Simulation summary

| formula | symmetry | method | remark | total spin moment [μB per formula unit] |
|---|---|---|---|---|
| TcAl<sub>6</sub> intermetallic | No. 63 | DFT (LDA) | - | 0.00 |
| CaFe4Sb12 | Im-3 | DFT (LDA) | - | 1.9 |
| MnCoIrAl intermetallic | No. 216 | DFT-r2SCAN | - | 0.00 |
| BrO<sub>4</sub>SbY<sub>4</sub> | No. 65 | r2SCAN+rVV10 | - | 0.00 |
| cesium lead iron bromide (CsPbFe<sub>2</sub>Br<sub>8</sub>) | No. 8 | r2SCAN+U+rVV10 | - | 0.00 |
| Li<sub>8</sub>BaPd<sub>4</sub> intermetallic | No. 139 | DFT-r2SCAN | - | 0.00 |
| CoPt2Pd | P4/mmm | DFT-PBEsol | - | 2.91 |
| GdHO | No. 129 | PBEsol+SOC | other calculations of this phase find no net moment | 6.95 |
| EuHfRh<sub>2</sub> intermetallic | No. 123 | DFT-r2SCAN | - | 6.94 |
| mercury zinc platinum telluride (HgZn<sub>34</sub>PtTe<sub>36</sub>) | No. 25 | DFT-r2SCAN | the magnetic order is undecided | 0.55 |
| SrNi<sub>4</sub>Sn<sub>2</sub> intermetallic | No. 140 | DFT-r2SCAN | - | 0.00 |
| PbS<sub>4</sub>Sb<sub>2</sub> | No. 166 | r2SCAN+rVV10 | - | 0.00 |
| V5Ge3 | I4/mcm | HSE06+D3 | in its own antiferromagnetic order | 0.00 |
| calcium yttrium telluride (Ca<sub>3</sub>Y<sub>2</sub>Te<sub>6</sub>) | No. 166 | r2SCAN+rVV10 | - | 0.00 |
| COTi<sub>4</sub> | No. 109 | DFT-r2SCAN | - | 0.00 |
| thallium plutonium selenide (TlPuSe<sub>4</sub>) | No. 125 | r2SCAN+rVV10 | - | 0.00 |
| cesium europium magnesium fluoride (Cs<sub>4</sub>EuMg<sub>3</sub>F<sub>12</sub>) | No. 166 | DFT-r2SCAN | - | 7.0 |
| RhPdIn<sub>2</sub> intermetallic | No. 225 | DFT-r2SCAN | - | 0.00 |
| hafnium manganese arsenide (HfMn<sub>5</sub>As<sub>4</sub>) | No. 8 | DFT-PBE | another spin order may be lower | 11.38 |
| Co5Ir | C2/m | DFT-r2SCAN | - | 10.5 |
| MnAu<sub>2</sub> intermetallic | No. 139 | TPSS | - | 4.09 |
| BrNaSbYZr | No. 139 | DFT-r2SCAN | - | 0.00 |
| CsO<sub>8</sub>OsP<sub>2</sub> | No. 12 | DFT-r2SCAN | - | 0.00 |
| AcCuSeO6 | P312, no. 149 | DFT-HSE06 | doubtful: two programs disagree under PBEsol; another spin order may be lower | 2.00 |